Simulation summary

HSE gives G-phase MnAl12 a conventional cell volume (26 atoms) of 408.7 Å³ and a volume per atom of 15.72 Å³.
SevenNet-0 (machine-learned potential) gives BaIr2Ga5 (Immm) a conventional cell volume of 328.6 Å³ and a number of atoms in the cell of 16.
PET-MAD-S 1.6 (machine-learned potential) gives Ca4PdIn (C2/c) a conventional cell volume (24 atoms) of 729.6 Å³.
GGA-PBEsol predicts that IrNi5 (Cmmm) has a conventional cell volume (12 atoms) of 132.9 Å³.
GGA-PBEsol predicts that PbAlS2F (P4/mmm) has a conventional cell volume (Z = 1) of 85.97 Å³ and a volume per atom of 17.19 Å³.
LDA gives HfSn3S3Se5 (P3m1) a conventional cell volume of 277.2 Å³ and a number of atoms in the cell of 12.
Stillinger-Weber (force field) gives Cd2ZnSTe2 (Imm2) a conventional cell volume of 345.2 Å³ and a number of atoms in the cell of 12.
PET-OMAD-S (machine-learned potential) predicts that PdPtAuZn (I4/mmm) has a conventional cell volume of 236.7 Å³ and a number of atoms in the cell of 16.
HSE gives Ba2PdO3 (Immm) a conventional cell volume of 208.6 Å³ and a number of formula units Z of 2.
GGA-PBE gives SnZnO2 (P-4m2) a conventional cell volume (Z = 1) of 62.76 Å³.
r²SCAN predicts that Na9GdSi4S12 (C2) has a conventional cell volume of 1119 Å³ and a number of formula units Z of 2.
MACE-MPA-0+D3(BJ) (machine-learned potential) predicts that NiClI (R3m) has a conventional cell volume (hexagonal axes, 9 atoms) of 219.8 Å³ and a volume per atom of 24.42 Å³.
HISS gives HfPt (Pmma) a conventional cell volume (Z = 2) of 73.22 Å³ and a volume per atom of 18.30 Å³.
HSE gives PbSnO3 (I4/mcm) a conventional cell volume of 268.8 Å³, a number of formula units Z of 4 and a volume per atom of 13.44 Å³.
r²SCAN gives Si9N11 (P6/m) a conventional cell volume of 976.0 Å³, a number of formula units Z of 4 and a volume per atom of 12.20 Å³.
GGA-PBEsol gives InAl5As3P3 (P3m1) a conventional cell volume of 269.0 Å³ and a number of formula units Z of 1.
r²SCAN gives WNiBe (Pnma) a conventional cell volume (Z = 4) of 131.4 Å³.
r²SCAN gives In2Ga2Si3O10 (Fdd2) a conventional cell volume (Z = 8) of 2290 Å³.
r²SCAN predicts that Er2Ru2Tl (Cmmm) has a conventional cell volume (Z = 2) of 224.0 Å³.
GGA-PBEsol gives Co2Ge (Fm-3m) a conventional cell volume (Z = 4) of 153.0 Å³ and a volume per atom of 12.75 Å³.
r²SCAN predicts that Cd2Hg5Te7 (R3m) has a conventional cell volume (hexagonal axes) of 1489 Å³ and a number of formula units Z of 3.
r²SCANh gives SiC (P3m1) a conventional cell volume of 84.76 Å³ and a number of atoms in the cell of 8.
MS-B86bl gives TiPtO4 (P2/m) a conventional cell volume of 65.37 Å³ and a number of atoms in the cell of 6.
BLYP predicts that rock-salt TaC has a conventional cell volume (Z = 4) of 92.77 Å³.
rVV10 gives PbZnTe2 (P3m1) a conventional cell volume of 149.8 Å³ and a number of formula units Z of 1.
PET-MAD-S 1.6 (machine-learned potential) gives PbSnSTe (C2/m) a conventional cell volume of 474.3 Å³ and a number of atoms in the cell of 16.
r²SCAN predicts that AlGa3GeO8 (Cm) has a conventional cell volume (Z = 2) of 274.3 Å³.
PET-OMat-S (machine-learned potential) gives LiAg (R-3m) a conventional cell volume (hexagonal axes) of 96.59 Å³ and a number of formula units Z of 3.
r²SCAN predicts that Rb2AuTlF6 (Fm-3m) has a conventional cell volume of 753.7 Å³ and a number of formula units Z of 4.
r²SCAN gives RbCuGeF6 (P312) a conventional cell volume of 151.9 Å³ and a number of formula units Z of 1.
WC predicts that NbAu2 (P6/mmm) has a conventional cell volume (3 atoms) of 51.04 Å³.
GGA-PBEsol gives Pd2AgSn (P4/mmm) a conventional cell volume of 65.41 Å³ and a number of atoms in the cell of 4.